{"formula": "CaMn2Al9", "sg": "P6/mmm", "xc": "DFT (r2SCAN)", "mean Bader basin volume (Ca) [Å³]": 13.9, "mean Bader basin volume (Mn) [Å³]": 21.7, "mean Bader basin volume (Al) [Å³]": 15.6}
{"formula": "Ra3Ga3NbSi2O14", "sg": "No. 150", "xc": "DFT (r2SCAN)", "electrons per atom (filled shells, Si 3p)": 0.9, "band centre from the valence band top (filled shells, Si 3p) [eV]": -3.72, "electrons per atom (filled shells, O 2p)": 5.1, "band centre from the valence band top (filled shells, O 2p) [eV]": -2.00}
{"formula": "TaO", "sg": "P4/nmm", "xc": "DFT (r2SCAN)", "formation energy [eV/atom]": -1.83}
{"formula": "ZrNi4Zn", "sg": "F-43m", "xc": "DFT (r2SCAN)", "colour CIELAB (L*)": 79, "colour CIELAB (a*)": 8, "colour CIELAB (b*)": 5, "colour CIELAB (C*)": 9}
{"formula": "LaMgCu2Al", "sg": "No. 119", "xc": "DFT (r2SCAN)", "interband ε2 (0.5 eV)": 98, "interband ε2 (0.75 eV)": 63, "interband ε2 (1 eV)": 27, "interband ε2 (1.25 eV)": 20, "interband ε2 (1.5 eV)": 14, "interband ε2 (2 eV)": 16}
{"formula": "YRhAl4Ge2", "sg": "No. 166", "case": "substitutional Ni impurity at the Rh site, 1 out of 4", "xc": "OFR2", "density of states within about 0.4 eV of the Fermi level [states/eV per atom]": 0.255}
{"formula": "Ag2HfF6", "sg": "No. 189", "case": "substitutional Nb impurity at the Hf site", "xc": "r²SCAN with HSE06 band edges", "remark": "further charges may be stable", "emission width at 300 K (hole capture at charge 0) [eV]": 0.76}
{"formula": "(013) K2InGaSn4 surface", "sg": "No. 19", "xc": "r²SCAN+rVV10", "remark": "perhaps lowered by a distortion", "surface energy [J/m2]": 0.61}
{"formula": "Ca3Ag2Ga9", "sg": "No. 71", "xc": "DFT (r2SCAN)", "width of hyperbolic range [eV]": 0.00, "mean interband ε2 from 800 to 2500 nm": 38}
{"formula": "GeSi3O8", "sg": "P3221", "case": "V on Ge's site", "xc": "hybrid DFT (HSE06)", "transition level above valence band (+1/0) [eV]": 2.79, "transition level below conduction band (+1/0) [eV]": 4.18, "transition level above valence band (0/-1) [eV]": 4.78, "transition level below conduction band (0/-1) [eV]": 2.19}
{"formula": "SrMg3SiN4", "sg": "No. 88", "case": "substitutional Al impurity at the Mg site, Wyckoff site 16f, x = 0.02, y = 0.41, z = 0.56, optimal growth conditions for forming this defect", "xc": "r²SCAN with HSE06 band edges", "formation energy with Fermi level at valence band top (charge +1) [eV]": -1.94}
{"formula": "C6H9FO4", "sg": "No. 19", "xc": "r²SCAN+SOC", "r2SCAN gap with the coupling [eV]": 4.64}
{"formula": "K3BiSe3", "sg": "No. 198", "case": "at T = 300 K", "xc": "r²SCAN+rVV10", "lattice thermal conductivity [W/(m K)]": 0.47, "isotopically pure lattice thermal conductivity [W/(m K)]": 0.47, "lattice thermal conductivity in 100 nm grains [W/(m K)]": 0.40, "lattice thermal diffusivity [mm²/s]": 0.38, "isochoric heat capacity [MJ/(m³ K)]": 1.24, "heat capacity weighted anharmonic linewidth percent of frequency": 4.1}
{"formula": "La2Rh5Zn2Bi", "sg": "No. 127", "xc": "DFT (r2SCAN)", "field gradient Vzz (La) [×10²¹ V/m²]": 9.50, "field gradient's asymmetry (La)": 0.86, "quadrupole coupling size (La) [MHz]": 47.3, "highest NQR line (La) [MHz]": 9.34, "field gradient Vzz (Zn) [×10²¹ V/m²]": -7.20, "field gradient's asymmetry (Zn)": 0.17}
{"formula": "ZrSnO3", "sg": "No. 148", "xc": "HSE06+D3", "remark": "with a line 81% as strong at 260 cm⁻¹", "frequency of the strongest infrared line in HSE06 [cm⁻¹]": 410}
{"formula": "Ni3AlAg2Cu9", "sg": "No. 8", "xc": "mBEEF", "density of states within about 0.4 eV of the Fermi level [states/eV per atom]": 0.427, "spin polarisation near the Fermi level [%]": -19.51, "largest spin moment on one atom [μB]": 0.442}